formula  space group  system  method  remark  result
CaZrGeO5  P-1  -  r2SCAN meta-GGA  -  main component Vzz of the EFG tensor at Ca 4.54 ×10²¹ V/m²; Ca-site field-gradient asymmetry parameter 0.68; Ca quadrupolar coupling constant CQ (absolute value) 4.48 MHz; highest ν_NQR(Ca) 0.914 MHz; main component Vzz of the EFG tensor at Ge 4.57 ×10²¹ V/m²; Ge-site field-gradient asymmetry parameter 0.90
MgMnRhPt  F-43m  -  r2SCAN meta-GGA  -  shear modulus G 74.4 GPa; modulus of elasticity 192 GPa; Poisson's ratio 0.29; mass per unit volume 10.7 g cm⁻³; inverse volume compressibility 154 GPa; universal anisotropy index A^U 0.55
CeAg3Br8  R-3m  -  r2SCAN+rVV10  -  mean atoms-in-molecules (AIM) charge on Ag 0.58 e; mean atoms-in-molecules (AIM) charge on Ce 2.04 e; mean atoms-in-molecules (AIM) charge on Br -0.47 e
NiSbO4  Imma  -  r2SCAN+U  -  hole effective density of states (Nv) at 300 K 3.7e+19 per cm³; splitting between the top valence band and the next same-spin band 0.05 eV; separation of the valence-band edges of the two spin channels 0.65 eV
C11H12ClNO4  P-1  -  HSE06 hybrid DFT  -  calculated band-gap energy 3.2 eV
V3Mo2Pd  P4/mmm  -  PET-MAD-S 1.6 (machine-learned potential)  -  lowest Γ-point phonon frequency excluding acoustic modes (imaginary reported as negative) 102.5 1/cm
MgPuF5  C2/c  -  r2SCAN+U  -  absolute local spin moment on Pu including SOC 4.20 Bohr magnetons
a-Te39.3S25.2As24Ga11.5  -  -  r2SCAN+D3  a learned potential made the glass  formation energy per atom -0.127 eV/atom
AuIn  Cmcm  -  r2SCAN meta-GGA  -  reflectance at a wavelength of 450 nm 80 %; reflectance at a wavelength of 550 nm 79 %; reflectance at a wavelength of 633 nm 77 %; reflectance at a wavelength of 650 nm 77 %
SnO2(101)/MgTi2O5(001) interface  -  -  r2SCAN+rVV10  -  ideal work of separation (W_sep) 1.75 J m-2; shortest interatomic distance across the interface 1.97 Å; dipole-induced potential shift at the interface 0.739 eV
Nb3Ru4In  R-3m  -1.5% biaxial strain in the (0001) plane  MACE-MPA-0 (machine-learned potential)  -  energy relative to the unstrained structure 7.430 meV atom⁻¹; average in-plane normal stress (+ tensile, − compressive) -4.980 GPa
Cs2CrI4  I4/mmm  -  HSE06 hybrid DFT  -  calculated spin-resolved band gap (one channel) 4.35 eV
WPdPt  Cmcm  +1.2% biaxial strain in the (100) plane  PBEsol+DMFT  -  max. long-lived d moment (PM state) 0.019 Bohr magnetons; max. instantaneous d moment 0.799 Bohr magnetons; m*/m_band 1.014
chalcopyrite CdSnAs2  -  carbon atom occupying an arsenic lattice site, in the growth that favours it most  r2SCAN+rVV10 with HSE06 band edges  -  formation energy with the Fermi level at midgap 2.89 eV
TlCr3O8  P-3  -  r2SCAN+U  -  energy above the hull (EAH) 7 meV atom⁻¹; mass per unit volume 4.57 g cm⁻³; E_form (SOC) -1.747 eV/atom
Ni5In3Sn2  Cmcm  -  r2SCAN meta-GGA  -  CIE L* 73; CIELAB a* (+ red, − green) 3; color parameter b* 2; CIELAB chroma C* 3
Na4SeO5  I4  -  r2SCAN meta-GGA  -  energy above the hull (EAH) 10 meV atom⁻¹; atomisation energy per atom 3.58 eV/atom; mass per unit volume 3.43 g cm⁻³
amorphous Pr0.9Sr0.1O1.45 on GaN  -  -  r2SCAN with hybrid band edges  a learned potential made the glass; 4f levels left out  valence band offset (semiconductor relative to the insulator) 0.04 eV
KCrAs2O7  P-1  -  r2SCAN+U  -  electron effective mass at 3° from the b axis 1.2 m₀; electron m* at 9° relative to the c axis 3.5 m₀; electron effective mass at 2° from the normal to the bc plane 17 m₀
CuAuZn2  I-4m2  -  r2SCAN meta-GGA  -  average Bader volume per Cu atom 12.5 Å3; average Bader volume per Au atom 19.8 Å3; average Bader volume per Zn atom 12.0 Å3
Zr2CoNi3Si4  P-4m2  -  r2SCAN meta-GGA  -  closest Ni–Si contact distance 2.22 Å; closest Co–Si contact distance 2.27 Å; closest Zr–Si contact distance 2.90 Å
CuScZrS4  Imma  -  HSE06 with spin–orbit coupling  -  intrinsic Seebeck coefficient at 600 K -170 μV/K; intrinsic Seebeck coefficient at 900 K -90 μV/K
Fm-3m ZrO2(110) on R-3m NaHF2(11-20)  -  -  r2SCAN+rVV10 with HSE06 band edges  -  valence band offset (film relative to the substrate) 3.18 eV; conduction band offset (film relative to the substrate) -1.24 eV
Nb2GaC  R-3m  -  HSE12s  -  average volume per atom 14 Å^3/atom
TiGe2 on an InP(001) substrate  -  -  r2SCAN with HSE06 band edges  this method failed a lab check: a barrier's change between two contacts on one III–V crystal; this method failed a lab check: a barrier's change between two nitrides or other such compounds on Si or Ge  Schottky barrier to the conduction band 0.31 eV; Schottky barrier to the valence band 1.02 eV
SrLaInO4  Pca21  interstitial H  HSE06 hybrid DFT  -  (+/-) transition level above the valence band 3.21 eV; (+/-) transition level below the conduction band 1.10 eV
SrLa4Te6  Cmcm  -  r2SCAN+rVV10  -  resistivity × MFP, worst axis 781 ×10⁻¹⁶ Ω m²
Rb2SbF5  Cmcm  -  HSE06 hybrid DFT  -  calculated band-gap energy 6.1 eV
Rb3La3PaSe8  R-3m  -  r2SCAN+rVV10  -  max. atomic-sphere spin moment ms 0.97 Bohr magnetons
SrTiO3(100)/rhombohedral BaTiO3(11-20) interface, fit 2  -  -  r2SCAN+rVV10  -  ideal work of separation (W_sep) 1.80 J m-2; shortest interatomic distance across the interface 1.86 Å; dipole-induced potential shift at the interface 0.317 eV
BaTa2O6  Pbam  at 300 K  r2SCAN meta-GGA  -  frequency at 50% cumulative lattice thermal conductivity 94 1/cm; frequency at 90% cumulative lattice thermal conductivity 348 1/cm
MnTiS4  P2/m  -  HSE06 hybrid DFT  -  calculated band-gap energy 0.5 eV